r2SCAN, Reuss's bound at 300 K run on ordered Zr0.25Ti0.75N [Cmmm] finished: bulk modulus in the Reuss approximation at room temperature from the r2SCAN meta-GGA = 269.9 GPa